Calculated properties

Crystal	Symmetry	Method	Remark	Result
Sb(0001)/ZrO2(101) (tetragonal zirconia type) stack	-	r²SCAN+rVV10	this method failed a lab check: a work of adhesion's change between two substrates	separation work 0.320 J/m^2; work of adhesion (capped at twice the metal surface energy) 0.320 J/m^2; equilibrium contact angle 86.3 degrees
Br6MgPu	P-31m, no. 162	r²SCAN+rVV10 shifted to the HSE06 gap	-	real part of the refractive index at 589 nm with the electric field perpendicular to c 2.01; c-axis refractive index at 589 nm 2.37